DFT results

* In1 Mg1 Sn1 Zn1 (space group P3m1): GGA-PBEsol (remark: without LO-TO splitting) highest-frequency Γ mode without LO–TO splitting 205 cm^-1